According to LDA, a neutral C vacancy in TiV2C2 [R-3m] (C-rich) has an E_f of 2.45 eV.
According to MACE-MPA-0 (machine-learned potential), the neutral Ca self-interstitial (Caᵢ) in CaTeO₄ [I4₁/a] (24-atom cell, from the pure elements) has an E_f of -2.82 eV.
According to r²SCAN, a neutral Ru-on-Nb antisite (14-fold site) in Nb3MoRu2 [P4/mmm] (24-atom cell, from the pure elements) has an E_f of 1.11 eV.
At the HSE level, a neutral Sb-on-Ga antisite (site 2 of 6) in Ga6AlAsSb6 [R3m] (42-atom cell, from the pure elements) (remark: doubtful: it includes the strain energy of another functional's geometry) shows an E_f of 2.24 eV.
At the BEEF-vdW level, a neutral Pt vacancy (V_Pt) (12-fold site) in Pt₅ScP [P4/mmm] (28-atom cell, from the pure elements) shows an E_f of 1.70 eV.
At the GGA-PBEsol level, a neutral Nb vacancy (V_Nb) in Nb₂Ta₄HfC₇ [P-1] (28-atom cell, from the pure elements) shows an E_f of 5.01 eV.
At the GGA-PBEsol level, a neutral Rb vacancy (V_Rb) in HfRb₂ClBr₅ [I4mm] (36-atom cell, from the pure elements) (remark: doubtful: the cell's symmetry or starting geometry may have kept it from a lower structure) shows an E_f of 4.64 eV.
According to r²SCAN, a neutral Zn vacancy in TaFe4Zn [F-43m] (24-atom cell, from the pure elements) has an E_f of 3.00 eV.
At the r²SCAN level, a neutral O vacancy in CuInO(PO4) [Pnma] (site 4c at 0.43 0.25 0.38, O-rich) shows an E_f of 3.77 eV.
According to r²SCAN+U, a neutral Cr vacancy (V_Cr) in Cr₂Ba₃O₈ [C2] (Cr-rich) has an E_f of 9.01 eV.
At the PET-OMat-S (machine-learned potential) level, a neutral S vacancy in Sc2MnS4 [Fd-3m] (28-atom cell, from the pure elements) (remark: not the ground state) shows an E_f of 3.72 eV.
According to LDA, neutral Zn on the Pt site (Zn_Pt) (site 3 of 3) in Zn₂PdPt₅ [Pbam] (32-atom cell, from the pure elements) (remark: doubtful: it includes the strain energy of another functional's geometry) has an E_f of -0.65 eV.
According to GGA-PBEsol, a neutral Ti vacancy (V_Ti) in AlTi [I4₁/amd] (36-atom cell, Ti-rich) has an E_f of 2.91 eV.
At the r²SCAN level, a neutral Na vacancy (V_Na) in Pb₂AuNa [Cmcm] (Na-rich) shows an E_f of 0.97 eV.
According to LDA, a neutral S vacancy (V_S) (site 1 of 3) in Cd₂Mg₂S₃Se [R3m] (32-atom cell, from the pure elements) (remark: doubtful: it includes the strain energy of another functional's geometry) has an E_f of 3.69 eV.
At the TPSS level, the neutral Ca self-interstitial (Caᵢ) in SnIn₂CaO₆ [R3] (30-atom cell, from the pure elements) (remark: doubtful: it includes the strain energy of another functional's geometry) shows an E_f of 0.49 eV.